DFT results

We ran r2SCAN+rVV10 with HSE06 band edges on a trigonal silica(10-10)/AgScO2(0001) junction and found that its valence band offset of SiO2 with respect to AgScO2 is -2.92 eV and its conduction band offset of SiO2 with respect to AgScO2 is 1.43 eV. We ran RPBE on MgZnS2(112) (space group P-4m2, tetragonal) and found that its RPBE adsorption energy of H is 1.79 eV. When Rh3PbH (space group Pm-3m, cubic) is calculated with HSE06 hybrid DFT, the calculated band gap is 0.0 eV. We ran HSE06 hybrid DFT on GaSnBi2 (space group Fm-3m, cubic) and found that its DOS within ~0.2 eV of EF is 0.576 states/eV per atom. We ran r2SCAN+rVV10 on Rb2TbBiSe4 (space group P2/m, monoclinic) (remark: 4f levels left out) and found that its convex hull distance ΔE_hull is 0.0 meV atom⁻¹ and its calculated density is 5.73 g cm⁻³. When Ca2Ag2SeTeF2 (space group P4mm, tetragonal) is calculated with PET-MAD-S 1.6 (machine-learned potential), the lowest ω_opt(Γ) (< 0 if imaginary) is 49.77 cm^-1. When cubic hafnium oxide (111) with an antimony telluride (0001) overlayer is calculated with r2SCAN+rVV10, the ideal work of separation is 0.315 J/m2, the minimum interfacial distance is 3.30 Å and the interfacial dipole energy is -0.0253 eV. We ran r2SCAN+rVV10 with HSE06 band edges on a potassium azide (100)/gadolinium oxide (110) junction (remark: 4f levels left out) and found that its valence band offset of KN3 with respect to Gd2O3 is -0.748 eV and its conduction band offset of KN3 with respect to Gd2O3 is -0.619 eV. When Fe2GeO5 (space group Pnnm) is calculated with r2SCAN+U, the modulus of rigidity (G) is 57 GPa and the Young's modulus (Y) is 148 GPa. When Mg16TiAl12 (space group I-43m) is calculated with r2SCAN meta-GGA, the titanium site moment is 0.88 Bohr magnetons. When MoSnSb (space group Fddd) is calculated with r2SCAN meta-GGA, the reflection dip wavelength λ_dip is 720 nm and the reflectivity at the bottom of the spectral dip is 45 %. When the 119Sn Mössbauer spectrum of Zr6SnSb2 (space group P-62m, hexagonal) is calculated with r2SCAN meta-GGA, the Sn isomer shift δ (vs. CaSnO3 or SnO2) is 1.73 mm/s, the QS(Sn) is 0.85 mm/s, the electric field gradient Vzz at Sn is -10.3 ×10²¹ V/m² and the electric field gradient asymmetry η at the tin nucleus is 0.00. When Ba4CeS6 (space group R-3c, rhombohedral) is calculated with r2SCAN+rVV10, the convex hull distance ΔE_hull is 0.0 meV atom⁻¹, the E_coh is 5.25 eV per atom and the calculated density is 4.48 g cm⁻³. We ran r2SCAN+rVV10 with HSE06 band edges on the point defect V_F in Ca5Bi3F (space group I4/mcm, tetragonal) (at the allowed chemical potentials that minimize its formation energy) (remark: further charges may be stable) and found that its E_form at the VBM (q = +1) is 1.21 eV, its E_form at the VBM (q = 0) is 0.53 eV and its E_form at the VBM (q = -1) is 1.02 eV. When LaNiPt4 (space group P6/mmm) is calculated with r2SCAN meta-GGA (remark: metallic, and in good metals electrons carry most of the heat), the Pugh's ratio B/G is 2.42, the longitudinal acoustic velocity is 4.33 km s⁻¹, the shear sound velocity is 2.24 km s⁻¹, the Debye sound velocity vD is 2.51 km s⁻¹, the θ_Debye is 286 K and the minimum lattice thermal conductivity κ_min is 0.72 W/(m K). When SrV2O2F8 (space group C2/m, monoclinic) is calculated with r2SCAN+rVV10, the convex hull distance ΔE_hull is 0.0 meV atom⁻¹, the E_coh is 5.16 eV per atom and the calculated density is 3.36 g cm⁻³. We ran r2SCAN meta-GGA on the (001) surface of Hf15TiO32 (space group Cm) and found that its surface energy per unit area is 1.3 J/m2. When C16H14IN5 (space group P21) is calculated with r2SCAN+rVV10, the electric field gradient Vzz at I is 108 ×10²¹ V/m², the electric field gradient asymmetry η at the iodine nucleus is 0.05, the absolute value of eQV_zz/h at the iodine nucleus is 1790 MHz and the I NQR frequency ν_NQR (highest line) is 537 MHz. When the point defect Sn_Mg in Ag2MgSnS4 (space group I-4, tetragonal) is calculated with DD-RSH-CAM (remark: further charges may be stable), the (2+/+) CTL above the VBM is 1.46 eV, the (2+/+) CTL below the CBM is 1.08 eV, the (+/0) CTL above the VBM is 1.63 eV and the donor ionization energy (+/0) is 0.91 eV. We ran r2SCAN meta-GGA on Hf10AuSn7 (space group P-31m, trigonal) and found that its absorptive part ε2 of the interband dielectric function averaged from 800 to 2500 nm is 32. When WCo8 (space group I4/mmm, tetragonal) is calculated with r2SCAN meta-GGA, the calculated band gap is 0.0 eV. When IrV2Te6 (space group C2/m, monoclinic) is calculated with r2SCAN meta-GGA, the average Bader volume of Ir is 20.6 Å^3, the average Bader volume of V is 11.8 Å^3 and the average Bader volume of Te is 30.0 Å^3. When Ge0.18Sb0.42Se0.4 glass is calculated with r2SCAN with HSE06's shift (remark: a learned potential made the glass; this method failed a lab check: Tauc gap, between like materials), the calculated E_Tauc is 0.548 eV. We ran r2SCAN meta-GGA on BaAg2GaSn(001) (space group Imm2, orthorhombic) (Ba-terminated, with Ga beneath and, on the other side, Ag-terminated, with Sn beneath) and found that its γ_avg is 0.78 J/m2 and its mean surface stress (fxx + fyy)/2 (tension positive) is 0.3 N/m. We ran r2SCAN meta-GGA on MgTa2S4 (space group Imm2, orthorhombic) (600 K) and found that its phonon thermal conductivity (κph) is 7.0 W/(m K), its lattice thermal conductivity without isotope scattering is 7.0 W/(m K), its lattice thermal conductivity including grain-boundary scattering (100 nm grains) is 4.9 W/(m K), its thermal diffusivity α (lattice only) is 3.2 mm²/s, its CV is 2.18 MJ/(m³ K) and its heat-capacity-weighted anharmonic linewidth-to-frequency ratio in percent is 2.6. We ran vdW-DF on SrLaCo (space group Cmcm, orthorhombic) and found that its formation energy is 0.0 eV per atom. We ran r2SCAN+U on Ag2Mn(BO3)2 (space group R-3, rhombohedral) and found that its average vibrational frequency of the silver atoms is 91 cm^-1, its average vibrational frequency of the manganese atoms is 335 cm^-1, its average vibrational frequency of the boron atoms is 859 cm^-1 and its average vibrational frequency of the oxygen atoms is 494 cm^-1. We ran HSE06 hybrid DFT on the point defect Ga_In (6-fold site) in CaMnIn4Se8 (space group R3m, rhombohedral) (on 1 of 8 sublattice sites) (remark: doubtful: it includes the strain energy of another functional's geometry) and found that its substitution energy E_sub is 0.4 eV. When MnFeZn2 (space group I4/mmm, tetragonal) is calculated with r2SCAN with spin–orbit coupling, the magnetocrystalline anisotropy K is 1.69 MJ/m³, the magnetic anisotropy ΔE is 0.28 meV per magnetic atom, the magnetic anisotropy field HK is 3.3 T, the magnetic hardness parameter √(K/(μ₀M_s²)) is 1.12, the BH_max limit is 335 kJ/m³ and the magnetization due to electron spin is 1.30 T. When La3ScS6 (space group R-3, rhombohedral) is calculated with r2SCAN+rVV10, the magnetic moment is 0.0 μB/atom. We ran rVV10 on NbWMoSe6 (space group P3m1) and found that its elastic stiffness c33 is 53.02 GPa, its elastic stiffness c44 is 13.91 GPa and its νH is 0.254. When Cs4K2Cd2O (space group C2/m, monoclinic) is calculated with HSE06 hybrid DFT, the maximum absolute local magnetic moment on Cd (atomic-sphere integration) is 0.21 Bohr magnetons.